BeO3Si (R-3c) / HSE06 / formation energy -2.63 eV per atom
Ba2FeO3F (P4/nmm), at 600 K / r2SCAN+U / cubic forces at classical thermal displacements percent of harmonic 25 / four phonon percent of heat carrying phonons scattering 12 / tunnelling percent of conductivity 18
LiNbO3-type O3TiZn, positive charge carriers (holes) / r2SCAN + spin-orbit coupling / Seebeck coefficient at 600 K (doping 1e+18 per cm³) 802 μV/K / Seebeck coefficient at 600 K (doping 1e+19 per cm³) 604 μV/K / Seebeck coefficient at 600 K (doping 1e+20 per cm³) 407 μV/K / Seebeck coefficient at 600 K (doping 1e+21 per cm³) 223 μV/K
Ge3IrLa4 (Pmm2) / r2SCAN / volume 26.3 Å³ per atom
CaO11P4 (Cmce), Li substituting for Ca / r2SCAN with HSE06 band edges (remark: further charges may be stable) / transition level above valence band (0/-1) 2.57 eV / transition level below conduction band (0/-1) 4.84 eV
InS2Sc (R-3m), positive charge carriers (holes) / HSE06 + spin-orbit coupling / Seebeck coefficient at 300 K (doping 1e+18 per cm³) 371 μV/K / Seebeck coefficient at 300 K (doping 1e+19 per cm³) 184 μV/K / Seebeck coefficient at 300 K (doping 1e+20 per cm³) 54 μV/K
CuMnO5Y2 (Pmn2_1), start: r²SCAN / G₀W₀@r2SCAN / band gap by G0W0 from r2SCAN 1.95 eV / least direct gap within one spin by G0W0 from r2SCAN 2.08 eV / splitting of the conduction edge between the spins by G0W0 from r2SCAN 0.00 eV / splitting of the valence edge between the spins by G0W0 from r2SCAN 0.00 eV
La8RuGe2 (C2/m) / r2SCAN / magnetic moment 0.00 μB per atom
Ba2Ge3SnZn4 (P-4m2) / r2SCAN / shear modulus 35.3 GPa / Young's modulus 88.2 GPa / Poisson ratio 0.25 / density 6.44 g/cm³ / hydrostatic bulk modulus 58.5 GPa / universal anisotropy index 0.15
La2Mo3O12 (C2/c) / r2SCAN + spin-orbit coupling / valence spin splitting 0.00 meV / valence spin splitting coefficient α 0.00 eV Å / conduction spin splitting 0.00 meV / conduction spin splitting coefficient α 0.00 eV Å
CN3O2Y6 (C2/m) / r2SCAN / shear modulus 117 GPa / Young's modulus 282 GPa / Poisson ratio 0.20 / density 5.84 g/cm³ / hydrostatic bulk modulus 159 GPa / universal anisotropy index 0.01
AuBa8Pt2Rh (P2/m) / r2SCAN / electrons per atom (filled shells, Au 5d) 9.8 / band centre from the Fermi level (filled shells, Au 5d) -4.80 eV
ScZrNi4Al2 (P-6m2) / r2SCAN+rVV10 / volume 14.3 Å³ per atom
CrF2O8P2V (P-1) / r2SCAN+U / mean phonon frequency (Cr) 313 cm-1 / mean phonon frequency (V) 359 cm-1 / mean phonon frequency (P) 617 cm-1 / mean phonon frequency (O) 517 cm-1 / mean phonon frequency (F) 333 cm-1
LaRbSSe (R3m), at 300 kelvin / r2SCAN+rVV10 / lattice thermal conductivity (a) 3.6 W/(m K) / lattice thermal conductivity (b) 3.6 W/(m K) / lattice thermal conductivity (c) 1.9 W/(m K)
Al2Cu3Mo (P4/mmm) / HSE06 / formation energy -0.03 eV per atom